DFT results

Within r2SCAN, Zr2RuPdBi2 in I-42d is found to have an average phonon frequency of the Zr atoms of 162 cm⁻¹, an average phonon frequency of the Ru atoms of 169 cm⁻¹, an average phonon frequency of the Pd atoms of 144 cm⁻¹ and an average phonon frequency of the Bi atoms of 108 cm⁻¹. Within r2SCAN, La6FeGe2S14 in P3 is found to have an average phonon frequency of the La atoms of 107 cm⁻¹, an average phonon frequency of the Fe atoms of 126 cm⁻¹, an average phonon frequency of the Ge atoms of 213 cm⁻¹ and an average phonon frequency of the S atoms of 228 cm⁻¹. Sr2TiRuO6 in I4/m was studied in r2SCAN, where its average phonon frequency of the Sr atoms equals 123 cm⁻¹, its average phonon frequency of the Ti atoms equals 286 cm⁻¹, its average phonon frequency of the Ru atoms equals 268 cm⁻¹ and its average phonon frequency of the O atoms equals 396 cm⁻¹. Y3O3S in R-3 was studied in r2SCAN, where its average phonon frequency of the Y atoms equals 184 cm⁻¹, its average phonon frequency of the O atoms equals 406 cm⁻¹ and its average phonon frequency of the S atoms equals 246 cm⁻¹. Within r2SCAN, Ba7Cl2F12 in P-6 is found to have an average phonon frequency of the Ba atoms of 106 cm⁻¹, an average phonon frequency of the Cl atoms of 136 cm⁻¹ and an average phonon frequency of the F atoms of 217 cm⁻¹. Within r2SCAN, AgCu2SbSe4 in I-42m is found to have a mean phonon frequency of 125 cm⁻¹, a Debye temperature θD from the average phonon frequency of 241 K, a max. phononic bandgap width of 20 cm⁻¹, an energy of zero-point lattice vibrations of 23.3 meV per atom and a constant-volume specific heat (Cv, 298 K) of 0.286 kJ/(kg K). Within r2SCAN+U, strontium nickelate in Pm-3m is found to have a mean phonon frequency of 247 cm⁻¹, a Debye temperature θD from the average phonon frequency of 474 K, an energy of zero-point lattice vibrations of 45.9 meV per atom and a constant-volume specific heat (Cv, 298 K) of 0.560 kJ/(kg K).